Task: estimate the DFT (PBEsol) result for CuBiO$_2$ (space group Immm).
Answer: unit cell volume 260.8 Å³ and number of formula units Z 4

Task: estimate the WC result for Li2HfCoP2 (space group P-4m2).
Answer: volume of the conventional unit cell (6 atoms) 95.04 Å³

Q: What does r²SCAN+rVV10 give for Ta$_{14}$Te$_7$Se$_{19}$ (space group R3)?
A: The conventional cell volume (hexagonal axes, 120 atoms) is 2714 Å³.

Task: estimate the PET-OMat-S (machine-learned potential) result for CoBC (space group P-6m2).
Answer: conventional cell volume 23.09 Å³ and number of formula units Z 1

Q: What does r2SCAN meta-GGA give for GeSb2Se4 (space group I-4m2)?
A: The unit-cell volume (Z = 2) is 364.9 Å³.

Task: estimate the r²SCAN+SOC result for Ta$_3$Mo$_3$Sb$_2$ (space group R32).
Answer: cell volume (hexagonal axes, 24 atoms) 414.8 Å³

Task: estimate the HSE06 hybrid DFT result for BaAl$_2$B$_2$O$_7$ (space group Pmn2$_1$).
Answer: unit cell volume (24 atoms) 264.5 Å³ and volume per atom 11.02 Å³

Task: estimate the r2SCAN meta-GGA result for LaCuGe (space group P6$_3$/mmc).
Answer: unit cell volume (6 atoms) 132.1 Å³ and volume per atom 22.02 Å³